CsTlCo2Cl8 (space group P-1) by r2SCAN+U+rVV10 => calculated band gap 1.2 eV
HfB2(0001) (P6/mmm)/AlN(0001)B (P6_3mc) interface, coincidence cell 2 by r2SCAN+rVV10 => shortest interfacial contact distance 2.44 Å, dipole potential step across the interface 1.33 eV
YHf2NbO8 (space group I-4) by HSE06+BSE => binding energy of the first direct exciton 0.692 eV, lowest optically allowed excitonic transition energy 4.417 eV, refractive index n at 589 nm with electron-hole interaction 2.253
La3TiSb5 (space group P6_3/mcm), 121Sb Mössbauer spectrum by r2SCAN+rVV10 => site-averaged isomer shift δIS (rel. to InSb) 0.31 mm/s
CsLiCl2 (space group P4/nmm) by r2SCAN+rVV10 => vibrational Helmholtz free energy at 50 K 26 meV atom⁻¹, vibrational Helmholtz free energy at 100 K 20 meV atom⁻¹, vibrational Helmholtz free energy at 200 K -4 meV atom⁻¹, vibrational Helmholtz free energy at 298 K -39 meV atom⁻¹, vibrational Helmholtz free energy at 600 K -191 meV atom⁻¹, vibrational Helmholtz free energy at 1000 K -452 meV atom⁻¹
ordered Sc0.375Ga0.625N (space group I-4m2) by HSE06 hybrid DFT => density 4.932 g/cm3, mean distance to the closest neighbouring atom 1.987 Å, unit-cell edge length a 6.573 Å, lattice parameter c 9.281 Å, average nearest-neighbor distance around Sc (CN = 4) 2.067 Å, average nearest-neighbor distance around Ga (CN = 4) 1.980 Å
NiSnSe (space group Pca2_1) by r2SCAN meta-GGA => zz component of the Ni electric-field-gradient tensor in its principal axis system -2.05 ×10²¹ V/m², quadrupole asymmetry parameter for nickel 0.37, modulus of the nickel nuclear quadrupole coupling e²Qq/h 8.04 MHz, highest zero-field quadrupole resonance frequency of the Ni nuclei 4.11 MHz, zz component of the Sn electric-field-gradient tensor in its principal axis system 16.5 ×10²¹ V/m², quadrupole asymmetry parameter for tin 0.33
MgNi4P2 (space group R-3m) by r2SCAN+rVV10 => density of states N(E) averaged over approximately EF ± 0.2 eV 0.533 states/eV per atom
BiScO4 (space group Cmmm) by HSE06 with spin–orbit coupling => intrinsic Seebeck coefficient along the a axis at 900 K -840 uV/K, b-axis Seebeck coefficient αb (undoped, T = 900 K) -690 uV/K, intrinsic Seebeck coefficient along the c axis at 900 K -822 uV/K
Os3AlSi2 (space group P4/mmm), 189Os Mössbauer spectrum by r2SCAN meta-GGA => mean isomer shift δ (vs. ¹⁸⁹Ir source) 0.61 mm/s
Ba6ZnAl (space group I4/mmm) by r2SCAN meta-GGA => mean Bader atomic volume of barium 50.9 Å3, mean Bader atomic volume of zinc 44.7 Å3, mean Bader atomic volume of aluminum 51.6 Å3
Sr3Al3Si2SbO14 (space group P321) by HSE06 hybrid DFT => calculated band gap 6.0 eV
MgO (space group Fm-3m), Sc on Mg's site next to Ti on Mg's site by r2SCAN meta-GGA => E(2+/3+) - E_VBM 2.08 eV, E(+/2+) - E_VBM 3.49 eV, E(0/+) - E_VBM 4.72 eV
SmLu3Al2O9 (space group P2_1/c) by HSE06 hybrid DFT (remark: 4f levels left out) => calculated smallest valence-to-conduction band separation at the same k-point 5.86 eV
MnBeSe2 (space group I-42d) by BEEF-vdW (remark: not the ground state) => CBM effective mass 3.17 mₑ
silver sulphide (space group P2_12_12_1) by r2SCAN with spin–orbit coupling (remark: The undoped crystal's own electrons and holes change the coefficient by 10 μV/K or more up to 10²⁰ per cm³ at 300 K, up to 10²⁰ at 600 K and up to 10²⁰ at 900 K, and the second set's often at heavier doping and lower temperature too. Those values, of which some even have their sign reversed, hang on the overlap, and on giving electrons and holes the same relaxation time. r2SCAN can close a real gap. HSE06 gives these bands a gap of 0.11 eV) => undoped conductivity σ along lattice vector c divided by scattering time τ at room temperature 2.6 ×10¹⁸ per Ω m s, undoped conductivity σ along lattice vector c divided by scattering time τ at 600 K 5.1 ×10¹⁸ per Ω m s, undoped conductivity σ along lattice vector c divided by scattering time τ at 900 K 7.9 ×10¹⁸ per Ω m s